DFT-r2SCAN predicts that Al1 Cu1 Rh2 (space group Fm-3m) has a unit cell volume (Z = 4) of 207.3 Å³ and a volume per atom of 12.96 Å³.
PET-OMat-S (machine-learned potential) predicts that Al3GaN4 (space group P3m1) has a cell volume V of 87.26 Å³, a number of atoms in the cell of 8 and a volume per atom of 10.91 Å³.
DFT (LDA) predicts that CdSnAsSb (space group I212121) has a cell volume V of 481.2 Å³, a number of formula units Z of 4 and a volume per atom of 30.08 Å³.
DFT-r2SCAN gives As7 Cs1 Na1 Rb1 (space group P1) a volume of the unit cell of 358.2 Å³ and a number of atoms in the cell of 10.
r²SCAN+rVV10 gives Be1 Cd1 S1 Se1 (space group Pmm2) a unit cell volume (Z = 1) of 82.77 Å³.
DFT-r2SCAN predicts that Li8 N2 Se1 (space group I41md) has a cell volume V (Z = 4) of 487.5 Å³.
DFT-r2SCAN gives SrAu2Ga5 (space group Immm) a cell volume V of 318.6 Å³ and a number of formula units Z of 2.
HSEsol gives SnTe (tin telluride) (space group P63mc) a volume of the unit cell of 381.0 Å³ and a number of atoms in the cell of 12.